Computed values

r2SCAN+U gives trigonal lithium chromium tin fluoride LiCrSnF6 [P312, No. 149] an average QTAIM charge of Li of 0.92 e, an average QTAIM charge of Cr of 2.05 e, an average QTAIM charge of Sn of 1.73 e and an average QTAIM charge of F of -0.78 e.
DFT (r2SCAN) gives monoclinic sodium hafnium vanadium selenide Na3HfV2Se6 [C2/m, No. 12] an average QTAIM charge of Na of 0.85 e, an average QTAIM charge of Hf of 2.13 e, an average QTAIM charge of V of 1.36 e and an average QTAIM charge of Se of -1.24 e.
r2SCAN+rVV10 predicts that orthorhombic niobium palladium selenide NbPdSe5 [Cmcm, No. 63] has an average QTAIM charge of Pd of 0.25 e, an average QTAIM charge of Nb of 1.70 e and an average QTAIM charge of Se of -0.39 e.
DFT (r2SCAN) predicts that rhombohedral Y2CSe [R3m, No. 160] has an average QTAIM charge of Y of 1.84 e, an average QTAIM charge of C of -2.28 e and an average QTAIM charge of Se of -1.40 e.
DFT (r2SCAN) predicts that Co7Zn [Fm-3m] has an average QTAIM charge of Co of -0.01 e and an average QTAIM charge of Zn of 0.10 e.
DFT (r2SCAN) gives trigonal calcium palladium tin phosphide Ca3Pd4Sn2P2 [P-3m1, No. 164] an average QTAIM charge of Ca of 1.40 e, an average QTAIM charge of Pd of -0.71 e, an average QTAIM charge of Sn of 0.31 e and an average QTAIM charge of P of -0.98 e.
r2SCAN+U predicts that orthorhombic CaNi2O(PO4)2 [Pnma, No. 62] has an average QTAIM charge of Ca of 1.67 e, an average QTAIM charge of Ni of 1.53 e, an average QTAIM charge of P of 3.88 e and an average QTAIM charge of O of -1.39 e.
r2SCAN+U predicts that La3Ti3O8Se2 [P21/m] has an average QTAIM charge of La of 2.07 e, an average QTAIM charge of Ti of 2.23 e, an average QTAIM charge of O of -1.30 e and an average QTAIM charge of Se of -1.26 e.
DFT (r2SCAN) predicts that monoclinic Pt4CuGa intermetallic [C2/m, No. 12] has an average QTAIM charge of Pt of -0.34 e, an average QTAIM charge of Cu of 0.40 e and an average QTAIM charge of Ga of 0.95 e.
DFT (r2SCAN) gives Y2RuAuC [P4/mmm] an average QTAIM charge of Y of 1.79 e, an average QTAIM charge of Ru of -0.42 e, an average QTAIM charge of Au of -1.56 e and an average QTAIM charge of C of -1.60 e.
DFT (r2SCAN) predicts that CaRh4B [P6/mmm] has an average QTAIM charge of Ca of 1.42 e, an average QTAIM charge of Rh of -0.37 e and an average QTAIM charge of B of 0.07 e.
DFT (r2SCAN) gives CaLa4Ru2 [P21/m] an average QTAIM charge of Ca of 1.11 e, an average QTAIM charge of La of 0.73 e and an average QTAIM charge of Ru of -2.02 e.
DFT (r2SCAN) gives cubic Y2GaAl intermetallic [Fm-3m, No. 225] an average QTAIM charge of Y of 1.38 e, an average QTAIM charge of Ga of -1.40 e and an average QTAIM charge of Al of -1.37 e.
DFT (r2SCAN) gives hexagonal lanthanum manganese indium germanide La3MnIn3Ge2 [P-62m, No. 189] an average QTAIM charge of La of 1.35 e, an average QTAIM charge of Mn of -0.08 e, an average QTAIM charge of In of -0.41 e and an average QTAIM charge of Ge of -1.36 e.
DFT (r2SCAN) predicts that TlBH4 [F-43m] has an average QTAIM charge of Tl of 0.76 e, an average QTAIM charge of B of 1.78 e and an average QTAIM charge of H of -0.64 e.
r2SCAN+U predicts that monoclinic MgFeGe2O6 [P21/c, No. 14] has an average QTAIM charge of Mg of 1.77 e, an average QTAIM charge of Fe of 1.51 e, an average QTAIM charge of Ge of 2.46 e and an average QTAIM charge of O of -1.37 e.